{"compound": "Al2Co", "space_group": "Fm-3m", "method": "LDA (VWN)", "electronic DOS in a window of about ±0.2 eV centered on the Fermi energy [states/eV per atom]": 0.620, "Fermi-surface average of vF [10⁵ m/s]": 5.724}
{"compound": "Bi3AsS6", "space_group": "Cmc21", "method": "r²SCAN and r²SCAN+rVV10", "frequency of the highest polar LO mode [cm⁻¹]": 359}
{"compound": "TiHf7O16", "space_group": "P1", "system": "calculated at 300 K", "method": "DFT (r2SCAN)", "lattice thermal conductivity (κl) along [100] [W/(m·K)]": 4.8, "κL along b [W/(m·K)]": 4.9, "lattice thermal conductivity along the c axis [W/(m·K)]": 4.3}
{"compound": "Ga3InBa2Ge4", "space_group": "P-4m2", "method": "DFT (r2SCAN)", "mean Ba Bader volume [Å3]": 26.6, "mean In Bader volume [Å3]": 24.0, "mean Ga Bader volume [Å3]": 20.1, "mean Ge Bader volume [Å3]": 25.7}
{"compound": "ZrYBa2O6", "space_group": "Fm-3m", "method": "DFT (r2SCAN)", "electric field gradient Vzz at Ba [×10²¹ V/m²]": 0.00, "electric field gradient Vzz at Y [×10²¹ V/m²]": 0.00, "electric field gradient Vzz at Zr [×10²¹ V/m²]": 0.00, "electric field gradient Vzz at O [×10²¹ V/m²]": -4.58, "asymmetry parameter of the electric field gradient at O": 0.00, "modulus of the oxygen nuclear quadrupole coupling e²Qq/h [MHz]": 2.84}
{"compound": "Al6Zn2Ag3", "space_group": "R-3m", "method": "DFT (r2SCAN)", "electric field gradient Vzz at Zn [×10²¹ V/m²]": -3.36, "asymmetry parameter of the electric field gradient at Zn": 0.00, "modulus of the zinc nuclear quadrupole coupling e²Qq/h [MHz]": 9.93, "frequency of the uppermost Zn NQR line [MHz]": 2.98}
{"compound": "tricalcium tungstate (Ca3WO6)", "space_group": "P21/c", "system": "p-type transport", "method": "HSE06 + SOC", "remark": "The holes are so heavy that they may hop rather than move in bands, which the calculation assumes", "Seebeck coefficient at 300 K and a carrier concentration of 1e+18 cm⁻³ [μV K⁻¹]": 783, "Seebeck coefficient at 300 K and a carrier concentration of 1e+19 cm⁻³ [μV K⁻¹]": 585, "Seebeck coefficient at 300 K and a carrier concentration of 1e+20 cm⁻³ [μV K⁻¹]": 388, "Seebeck coefficient at 300 K and a carrier concentration of 1e+21 cm⁻³ [μV K⁻¹]": 196}
{"compound": "Ba3InGaSn2", "space_group": "Imm2", "system": "(011) surface, ending in Ba over Sn and Ga", "method": "DFT (r2SCAN)", "work function Φ [eV]": 2.35}
{"compound": "Hf3NbAl2C2", "space_group": "P3m1", "method": "WC", "electronic DOS in a window of about ±0.4 eV centered on the Fermi energy [states/eV per atom]": 0.343}
{"compound": "ZrYB4", "space_group": "P6/mmm", "method": "DFT (r2SCAN)", "C11 [GPa]": 482, "C12 [GPa]": 44.1, "C13 [GPa]": 91.0, "C33 [GPa]": 401, "C44 [GPa]": 208}
{"compound": "Dy5Sb3", "space_group": "P63/mcm", "method": "r²SCAN+rVV10", "Dy–Sb nearest-neighbor distance [Å]": 3.03, "nearest-neighbour spacing d(Dy–Dy) [Å]": 3.12}
{"compound": "PdPtGeSi", "space_group": "P4mm", "method": "MACE-MPA-0 (machine-learned potential)", "second-order elastic constant C44 [GPa]": 56.36, "ν (Hill average)": 0.341, "polycrystalline longitudinal elastic wave velocity vl [km/s]": 4.427, "transverse elastic wave velocity in the polycrystal [km/s]": 2.176, "elastic-constant Debye temperature TD [K]": 293.8}
{"compound": "cubic yttrium(III) oxide", "space_group": "Ia-3", "system": "Ge_Y–Hf_Y pair", "method": "PBE0", "pairing energy for (Ge_Y–Hf_Y) (q = +2) from Ge_Y (q = +1) + Hf_Y (q = +1) (isolated defects minus complex) [eV]": -0.08, "pairing energy for (Ge_Y–Hf_Y) (q = 0) from Ge_Y (q = -1) + Hf_Y (q = +1) (isolated defects minus complex) [eV]": 0.59}
{"compound": "Ga2AlZn3Y6", "space_group": "Immm", "system": "+3.6% [001] uniaxial strain", "method": "PET-OMat-S (machine-learned potential)", "lowest zone-center optical phonon frequency (negative if imaginary) [cm⁻¹]": 57.77}
{"compound": "K2CrNpTe4", "space_group": "P2/m", "method": "r²SCAN+rVV10", "K 3p PDOS per atom integrated over occupied states": 6.0, "centre of gravity of the occupied K 3p states with respect to the Fermi energy [eV]": -14.76, "Cr 3d PDOS per atom integrated over occupied states": 4.7, "centre of gravity of the occupied Cr 3d states with respect to the Fermi energy [eV]": -2.50, "Np 6d PDOS per atom integrated over occupied states": 2.1, "Np 5f PDOS per atom integrated over occupied states": 4.2}
{"compound": "Ba3PI2", "space_group": "C2/m", "method": "r²SCAN+rVV10", "Ba 5p PDOS per atom integrated over occupied states": 6.0, "centre of gravity of the occupied Ba 5p states with respect to the Fermi energy [eV]": -14.77, "P 3p PDOS per atom integrated over occupied states": 5.0, "centre of gravity of the occupied P 3p states with respect to the Fermi energy [eV]": -2.28, "I 5p PDOS per atom integrated over occupied states": 5.7, "centre of gravity of the occupied I 5p states with respect to the Fermi energy [eV]": -5.52}